r²SCAN predicts that RbK3Ta4O12 (Im-3m, No. 229) has a net spin moment of 0.00 Bohr magnetons per atom.
r2SCAN+rVV10 gives Rb3SbTe4 (Cmc2_1, No. 36) a net spin moment of 0.00 Bohr magnetons per atom.